Simulation summary

DFT-r2SCAN run on CCu2Zr4 (space group Fd-3m) finished: average volume per atom = 17.0 Å^3/atom